Calculated properties

r²SCAN with HSE06 band edges run on Mg2AsN3 (Cmc21), interstitial N (remark: further charges may be stable) finished: ZPL of the conduction-band-to-defect transition (initial charge state 0) = 1.78 eV, relaxation energy E_rel (electron capture, initial charge 0) = 0.99 eV, average phonon energy for electron capture in charge state 0 = 83 meV, classical barrier for electron capture by multiphonon emission at a center of charge 0 = 0.16 eV, vertical emission energy for radiative electron capture by the 0 state = 0.79 eV, PL band width W(300 K) for electron capture by the 0 state = 0.70 eV
r²SCAN+U run on BaMn2(PO4)2 (I41/acd) finished: cell volume per atom = 12.2 Å3/atom
r²SCAN run on TiMoP (P-62m) finished: resistivity × MFP, worst axis = 41.1 ×10⁻¹⁶ Ω m²
LDA run on ZrAuSn2 (P4/mmm) finished: N(E) within ~0.2 eV of E_F = 0.491 states/eV per atom, ⟨v_F⟩ = 5.518 10⁵ m/s